α-quartz SiO2 (space group P3221) | Vashishta (force field) | unit cell volume (9 atoms) 113.2 Å³
Hf2Pd (space group I4/mmm) | DFT-r2SCAN | volume of the unit cell 115.6 Å³ | number of atoms in the cell 6
LaSm3N4 (space group Pm-3m) | DFT-PBEsol | volume of the unit cell 128.8 Å³ | number of formula units Z 1
Zr2TaNb5S12 (space group P1) | DFT-PBEsol | volume of the unit cell 408.6 Å³ | number of atoms in the cell 20
Ba2Ca2Bi2O (space group I4/mmm) | r2SCAN+rVV10 | unit cell volume 433.9 Å³ | number of atoms in the cell 14
CsRb2I6Br (space group Cm) | r2SCAN+rVV10 | volume of the unit cell (Z = 2) 877.4 Å³
Al3ScO6 (space group R-3) | DFT-PBEsol | cell volume (hexagonal axes, Z = 6) 580.5 Å³
indium(I) bromide (space group P2_13) | HSE06+D3 | cell volume V 262.4 Å³ | number of formula units Z 4 | volume per atom 32.80 Å³
RhCuAl3 (space group I4mm) | optB88-vdW | unit cell volume (Z = 2) 142.2 Å³
PtBi2 (space group Pnnm) | SevenNet-l3i5 (machine-learned potential) | unit cell volume 165.1 Å³ | number of formula units Z 2 | volume per atom 27.52 Å³
TiTaO4 (space group Cmmm) | MACE-MPA-0 (machine-learned potential) | conventional cell volume 137.1 Å³ | number of formula units Z 2
wurtzite aluminum nitride (space group P6_3mc) | AM05 | cell volume 42.06 Å³ | number of atoms in the cell 4
Ag (space group Fm-3m) | r2SCAN, at 300 K with vibrations | unit-cell volume (4 atoms) 70.52 Å³ | volume per atom 17.63 Å³
ZrAlPb2 (space group Pmma) | PET-OMat-S (machine-learned potential) | unit-cell volume 198.4 Å³ | number of atoms in the cell 8
yttrium oxyhydroxide (space group Pnma) | r2SCAN+rVV10 | cell volume V 171.7 Å³ | number of formula units Z 4
FePbF6 (space group Fm-3m) | PET-OMat-S (machine-learned potential) | conventional cell volume 597.1 Å³ | number of atoms in the cell 32
Ti3Ge (space group Pm-3n) | DFT-PBEsol | unit cell volume 124.0 Å³ | number of formula units Z 2 | volume per atom 15.50 Å³
stannite-type CZTSe | DFT-HSE06 | cell volume V (16 atoms) 375.0 Å³
MgGa5 (space group P-62m) | OFR2 | cell volume V (6 atoms) 107.7 Å³ | volume per atom 17.95 Å³
In3GaSb4 (space group P-43m) | PET-OMAD-S (machine-learned potential) | cell volume V 263.9 Å³ | number of formula units Z 1
Cu2Mn3Te4 (space group Pbcn) | DFT-r2SCAN | volume of the unit cell (Z = 4) 898.2 Å³
ScInHfS5 (space group R3m) | r2SCAN+rVV10 | cell volume (hexagonal axes) 552.2 Å³ | number of formula units Z 3 | volume per atom 23.01 Å³
Ba2ScTiO6 (space group Fm-3m) | DFT-PBEsol | conventional cell volume 534.8 Å³ | number of atoms in the cell 40
Na4AlGa3O8 (space group P1) | DFT-PBEsol | cell volume (16 atoms) 208.2 Å³
AgHgF8 (space group P-1) | DFT-PBE | cell volume V (Z = 2) 353.2 Å³
Pd3S2 (space group R32) | DFT-r2SCAN | unit cell volume (hexagonal axes) 257.7 Å³ | number of atoms in the cell 15
Nb2Mo2C3 (space group Pmn2_1) | DFT-r2SCAN | volume of the conventional unit cell 164.6 Å³ | number of formula units Z 2
PbPdCo2O4 (space group P2/m) | PET-OMat-S (machine-learned potential) | volume of the conventional unit cell (Z = 1) 93.99 Å³
ScZr3C2 (space group P-3m1) | DFT-r2SCAN | cell volume (Z = 2) 211.3 Å³
LaYAl2O6 (space group Imm2) | DFT-r2SCAN | unit-cell volume 211.2 Å³ | number of formula units Z 2
Ga8Te2Se3S3 (space group P3m1) | revPBE+D3(BJ) | cell volume V 387.1 Å³ | number of atoms in the cell 16 | volume per atom 24.19 Å³
cubic CaZrO3 (space group Pm-3m) | revPBE | cell volume 71.95 Å³ | number of formula units Z 1